Simulation summary

Task: estimate the HSE06 result for SrSn2O5 [Cmcm].
Answer: net moment per formula unit 0.00 μB

Task: estimate the r2SCAN+rVV10 result for Eu2CuAlSn2 [P3m1].
Answer: total spin moment per formula unit 14.05 μB